Simulation summary

* trigonal ordered Ga0.5Al0.5N (#156): evGW0 from r2SCAN Eg^dir (evGW₀) 4.88 eV
* MgHfN2 (I41/amd): evGW0 from r2SCAN Eg^dir (evGW₀) 2.01 eV